Simulation summary

r²SCAN+U gives Tm2CoPa4O14 (C2/m) a V/N of 12 Å3/atom.